Compound & Space group & Case & Functional & Remark & Result \\
\hline
NaV2O4 & C2/c, No. 15 & - & r2SCAN+U & - & dE_g/dP 4.2 meV/GPa; computed change in band gap per unit volumetric strain -0.27 eV; computed derivative of the smallest direct gap with respect to ln V -0.37 eV; log-log slope of magnetic moment versus volume 0.12; K 65.1 GPa \\
In5AlAs6 & P-1, No. 2 & As_Al^{0}, 48-atom simulation cell & r2SCAN meta-GGA & - & electronic density of states near the Fermi level (within about 0.4 eV) 0.456 states/eV per atom \\
Ta5Se2 & I4/mmm, No. 139 & - & optB86b-vdW & - & volume per atom 19 Å³ per atom \\
Tb2Ni5C3 & P4/mbm, No. 127 & - & r2SCAN meta-GGA & - & reflectance at 450 nm 40 %; reflectance at 550 nm 44 %; reflectance at 633 nm 52 %; reflectance at 650 nm 53 % \\
Sn3MgO4 & Amm2 & +1.5% shear strain between [010] and [100] & r2SCAN+rVV10 & - & frequency of the lowest Γ-point optical mode (negative values denote imaginary frequencies) 84.70 cm⁻¹ \\
ScZrF6 & Fm-3m, No. 225 & - & r2SCAN meta-GGA & - & magnetic moment at the Sc site 0.20 μ_B; magnetic moment at the Zr site 0.32 μ_B \\
Fm-3m PtSn2 (110)/Fm-3m lead selenide (100) junction & - & - & r2SCAN+rVV10 & this method failed a lab check: work of separation & ideal work of separation 0.59 J m-2 \\
CaLa2Te4 & I-42d, No. 122 & - & r2SCAN+rVV10 & - & computed smallest direct gap 1.55 eV; computed fundamental gap including spin–orbit effects 1.28 eV \\
Rb2HgGeO4 & I-4, No. 82 & - & r2SCAN meta-GGA & - & Vzz(Ge) 2.43 ×10²¹ V/m²; asymmetry parameter η of the Ge EFG tensor 0.00; Ge quadrupolar coupling constant CQ (absolute value) 11.5 MHz; highest nuclear quadrupole resonance frequency of germanium 1.92 MHz; Vzz(O) 9.86 ×10²¹ V/m²; asymmetry parameter η of the O EFG tensor 0.41 \\
Sr2Cu3Ga5 & Ibam, No. 72 & - & r2SCAN meta-GGA & - & formation enthalpy -0.4 eV atom⁻¹ \\
P63/mmc molybdenum ditelluride (0001) covered by R-3m nickel chloride (0001) & - & - & r2SCAN+rVV10 with HSE06 band edges & - & ΔEv (NiCl2 relative to MoTe2) -2.70 eV; ΔEc (NiCl2 relative to MoTe2) 0.324 eV \\
Y6Au2TeSe3 & C2/m, No. 12 & - & r2SCAN+rVV10 & - & Fermi-level density of states g(EF) in the presence of SOC 0.41 per eV per atom \\
CaY3Rh4 & P4/mmm, No. 123 & - & r2SCAN meta-GGA & - & worst-axis ρ0λ 13.8 ×10⁻¹⁶ Ω m² \\
Ca2LaYAl4Si4 & C2/m, No. 12 & - & DFT (PBEsol) & - & formation enthalpy -0.5 eV atom⁻¹ \\
Mg7Zn2In2 & C2/m, No. 12 & - & r2SCAN meta-GGA & - & Vzz(Zn) 2.35 ×10²¹ V/m²; asymmetry parameter η of the Zn EFG tensor 0.88; Zn quadrupolar coupling constant CQ (absolute value) 6.93 MHz; highest nuclear quadrupole resonance frequency of zinc 1.87 MHz; Vzz(In) 6.59 ×10²¹ V/m²; asymmetry parameter η of the In EFG tensor 0.26 \\
KNaBeF4 & P21/m & - & r2SCAN+SOC & - & spin splitting of the valence band 0.00 meV; spin-splitting parameter α of the valence band 0.00 eV Å; energy separation of the spin-split conduction bands 0.00 meV; spin-splitting strength α in the conduction band 0.00 eV Å \\